With AMSET without the carriers' screening of phonons (r²SCAN's bands fitted to HSE06's, with spin-orbit coupling), we obtain for Br1 I1 Zr1 [Pnnm, no. 58] (temperature: 900, bands: hse06, carriers: holes, doping: 19) a Seebeck coefficient with 10¹⁹ holes per cm³ at 900 K by AMSET of 452 μV/K, a peak power factor with holes at 900 K by AMSET of 41.3 μW/(cm K²), a peak power factor with holes at 900 K by AMSET along the best axis of 64.7 μW/(cm K²), a ratio of the best axis's peak power factor with holes at 900 K by AMSET to the worst axis's at that doping of 117.0 and a peak figure of merit with holes at 900 K for an assumed lattice of 2.37.
Calculations on Pt1 Sn1 Zr1 [F-43m, no. 216] (temperature: 900, bands: hse06, carriers: holes, doping: 19) with AMSET without the carriers' screening of phonons (r²SCAN's bands fitted to HSE06's, with spin-orbit coupling) yield a Seebeck coefficient with 10¹⁹ holes per cm³ at 900 K by AMSET of 488 μV/K, a peak power factor with holes at 900 K by AMSET of 45.1 μW/(cm K²), a peak power factor with holes at 900 K by AMSET along the best axis of 45.1 μW/(cm K²), a ratio of the best axis's peak power factor with holes at 900 K by AMSET to the worst axis's at that doping of 1.0 and a peak figure of merit with holes at 900 K for an assumed lattice of 1.80.